First-principles data

Calculations on the GaAs–Ge1−xSnx (x = 0.125) heterointerface, (110) orientation, at the in-plane lattice constant of GaAs with HSE06 + spin-orbit coupling (remark: this method failed a lab check: barrier for electrons) yield an electron barrier from the first layer into the second of -0.186 eV. With HSE06 + spin-orbit coupling, we obtain for the InAs1−xPx (x = 0.4375)–InAs heterointerface, (001) orientation, at the in-plane lattice constant of InP an electron barrier from the first layer into the second of -0.212 eV, a hole barrier from the first layer into the second of -0.237 eV, a calculated first layer's gap of 0.767 eV and a calculated second layer's gap of 0.319 eV. With HSE06 + spin-orbit coupling, we obtain for AlAs/AlAs0.875P0.125 on AlAs0.875P0.125(110) an electron barrier from the first layer into the second of -0.029 eV, a hole barrier from the first layer into the second of 0.074 eV, a calculated first layer's gap of 1.947 eV and a calculated second layer's gap of 1.991 eV. With HSE06 + spin-orbit coupling, we obtain for the InAs–GaSb heterointerface, (001) orientation, at the in-plane lattice constant of GaAs0.1875Sb0.8125 an electron barrier from the first layer into the second of 0.971 eV, a hole barrier from the first layer into the second of -0.620 eV, a calculated first layer's gap of 0.310 eV and a calculated second layer's gap of 0.662 eV. In experiments on the interface of GaSb with InAs, the valence band offset is 0.51 eV (GaSb's edge is the higher, (001) face). In experiments on the interface of InAs with GaSb, the conduction band offset is 0.88 eV (GaSb's edge is the higher, 300 K). With HSE06 + spin-orbit coupling, we obtain for In0.9375Ga0.0625As0.9375Sb0.0625/AlAs0.25Sb0.75 on GaSb(001) an electron barrier from the first layer into the second of 1.233 eV, a hole barrier from the first layer into the second of -0.025 eV, a calculated first layer's gap of 0.173 eV and a calculated second layer's gap of 1.380 eV. With a dielectric-dependent hybrid + spin-orbit coupling, we obtain for the SrTixGe1−xO3 (x = 0.75)–LaxY1−xScO3 (x = 0.5) heterointerface, (001) orientation, at the in-plane lattice constant of SrTiO3 (remark: this method failed a lab check: barrier for electrons) an electron barrier from the first layer into the second of 2.629 eV. With HSE06 + spin-orbit coupling, we obtain for Si0.875Ge0.125/Si0.96875Sn0.03125 on Si(110) an electron barrier from the first layer into the second of -0.060 eV, a hole barrier from the first layer into the second of -0.008 eV, a calculated first layer's gap of 1.016 eV and a calculated second layer's gap of 0.948 eV. With HSE06 + spin-orbit coupling, we obtain for the InxGa1−xSb (x = 0.875)–InxGa1−xSb (x = 0.5) heterointerface, (001) orientation, at the in-plane lattice constant of In0.875Ga0.125Sb (remark: a layer has next to no gap) an electron barrier from the first layer into the second of -0.007 eV, a hole barrier from the first layer into the second of -0.094 eV, a calculated first layer's gap of 0.051 eV and a calculated second layer's gap of -0.049 eV. With HSE06 + spin-orbit coupling, we obtain for the AlP1−xSbx (x = 0.25)–InxGa1−xP (x = 0.6875) heterointerface, (110) orientation, at the in-plane lattice constant of GaAs an electron barrier from the first layer into the second of 0.136 eV, a hole barrier from the first layer into the second of 0.018 eV, a calculated first layer's gap of 1.540 eV and a calculated second layer's gap of 1.693 eV. With a dielectric-dependent hybrid + spin-orbit coupling, we obtain for β-AlGaO3/β-Al1.5Ga0.5O3 on β-Al1.5Ga0.5O3(001) an electron barrier from the first layer into the second of 0.403 eV, a calculated first layer's gap of 6.47 eV and a calculated second layer's gap of 7.04 eV. With HSE06 + spin-orbit coupling, we obtain for the In0.1875Ga0.8125As0.4375Sb0.5625–ZnSe1−xTex (x = 0.75) heterointerface, (110) orientation, at the in-plane lattice constant of GaSb (remark: this method failed a lab check: barrier for electrons) an electron barrier from the first layer into the second of 0.761 eV. Calculations on the LaLuO3–BaxPb1−xHfO3 (x = 0.5) heterointerface, (001) orientation, at the in-plane lattice constant of BaSnO3 with a dielectric-dependent hybrid + spin-orbit coupling (remark: this method failed a lab check: barrier for electrons) yield an electron barrier from the first layer into the second of -2.131 eV.